Computed values

Crystal  Symmetry  Method  Result
triclinic Hf3ZrO8  P1  r2SCAN+rVV10  unit cell volume 133.2 Å³; number of formula units Z 1
Sn2Ge2TeSe3  Cm  SevenNet-l3i5 (machine-learned potential)  volume of the unit cell 437.0 Å³; number of formula units Z 2
monoclinic Zr4C3  C2/m  DFT-r2SCAN  volume of the conventional unit cell 630.0 Å³; number of atoms in the cell 42
face-centered cubic Ag  -  MACE-MPA-0 (machine-learned potential)  conventional cell volume 72.07 Å³; number of atoms in the cell 4
AgMg2InS4  Cm  r2SCAN+rVV10  unit cell volume (16 atoms) 371.8 Å³
tetragonal RbCl2  I4/mmm  WC  conventional cell volume (Z = 4) 418.0 Å³
orthorhombic Ta4MnFe2Co3Si2  Amm2  DFT-r2SCAN  volume of the conventional unit cell 308.9 Å³; number of atoms in the cell 24; volume per atom 12.87 Å³
CsLiMgO2  C2/m  r2SCAN+D4  volume of the unit cell 303.4 Å³; number of atoms in the cell 20
orthorhombic CuZn  Pnma  DFT-r2SCAN  conventional cell volume (Z = 4) 99.60 Å³
CdY2ScC  P4/mmm  DFT-r2SCAN  volume of the conventional unit cell (Z = 1) 111.2 Å³
cubic LaPo  Fm-3m  DFT-PBEsol  unit-cell volume 280.1 Å³; number of formula units Z 4
CH3Br  P21/c  r2SCAN+D3(BJ)  unit cell volume 265.9 Å³; number of formula units Z 4
orthorhombic FrSm2CuS4  Cmcm  r2SCAN+rVV10  unit cell volume 812.2 Å³; number of atoms in the cell 32
rhombohedral Al7P3As4  R3m  DFT-r2SCAN  unit cell volume (hexagonal axes) 918.0 Å³; number of atoms in the cell 42
orthorhombic AlSiCN  Pmm2  r2SCAN+rVV10  unit cell volume 41.52 Å³; number of formula units Z 1; volume per atom 10.38 Å³
orthorhombic Ca2GaBiSb  Pmmn  r2SCAN+rVV10  volume of the conventional unit cell 284.6 Å³; number of formula units Z 2; volume per atom 28.46 Å³
CaRhPdSi  Cmcm  DFT-r2SCAN  cell volume (16 atoms) 291.8 Å³
tetragonal Au2Ca2BiSb  P-4m2  DFT-r2SCAN  unit cell volume 159.7 Å³; number of atoms in the cell 6
monoclinic In2GaP2Bi  Cm  DFT-PBEsol  cell volume 323.4 Å³; number of formula units Z 2
tetragonal La5AgSn2  I4/mmm  DFT-r2SCAN  unit cell volume (16 atoms) 489.8 Å³
cubic Cr7Ge  Pm-3  GAM  volume of the conventional unit cell 93.79 Å³; number of atoms in the cell 8; volume per atom 11.72 Å³
trigonal Ge2Pb3C3Sn2  P3m1  MACE-MPA-0 (machine-learned potential)  cell volume (Z = 1) 221.5 Å³
CsCl-type RuSi  Pm-3m  DFT-r2SCAN  volume of the conventional unit cell (2 atoms) 24.70 Å³
Rb3KLi2Y2(O2)F10  C2/c  r2SCAN+rVV10  unit-cell volume (80 atoms) 1274 Å³